formula & symmetry & system & theory & surface ionization energy [eV] \\
\hline
Ca2NbMoO6 & C2/m & (1 0 0)-oriented surface, terminated by Ca2O2 over 2 O, from the bulk band edges & r2SCAN+U & 3.04 \\
SrHfV2O8 & C2/m & (1 1 -2)-oriented surface, terminated by O over O, from the bulk band edges & r²SCAN & 7.95 \\
ScSbTe3 & Pnma & (0 0 1)-oriented surface & r2SCAN+rVV10 & 5.12 \\
CsAg7Bi8F32 & I4/mmm & (111) surface & r²SCAN & 6.24 \\
Zn(NO3)2·2H2O & P21/c & (0 0 1)-oriented surface, terminated by 2 O over N, from the bulk band edges & r2SCAN+rVV10 & 8.68 \\
HgCdTe2 & Cm & (30-1) surface, ending in half a plane of HgCdTe2 over HgCdTe2, from the bulk band edges & r2SCAN+rVV10 & 5.36 \\
YAsTe & Pnma & (001) surface, ending in Y over Te, from the bulk band edges & HSE06 & 4.47 \\
SrAu2SnS4 & I222 & (0 1 0)-oriented surface, terminated by AuS2 over SrSn, from the bulk band edges & HSE06 & 5.51 \\
SrMnO3 (strontium manganite) & C2221 & (0 0 1)-oriented surface, terminated by a half-occupied layer of SrO over O and Mn, from the bulk band edges & r2SCAN+U & 6.08 \\
Ni2Sc2O7 & Fd-3m & (1 1 0)-oriented surface, terminated by a half-occupied layer of O over a half-occupied layer of NiSc, a half-occupied layer of O and NiScO3, from the bulk band edges & r2SCAN+U & 6.80 \\
YZnPO & R-3m & (0001) surface & r2SCAN+rVV10 & 4.40 \\
Zn2GaF7 & P-1 & (010) surface & r²SCAN & 8.98 \\